DFT results

With r2SCAN with HSE06 band edges, we obtain for Mn on Sn's site in ZnSnAsP (I212121) (in the growth that favours it most) (remark: further charges may be stable) a defect formation energy ΔHD,q (q = -1, EF = EV) of 1.62 eV and a defect formation energy ΔHD,q (q = -2, EF = EV) of 2.24 eV. With r2SCAN, we obtain for CaLaMg4 (Imm2, no. 44) a shortest Mg–Mg distance of 2.97 Å, a shortest Ca–Mg bond length of 3.47 Å and a shortest La–Mg bond length of 3.49 Å.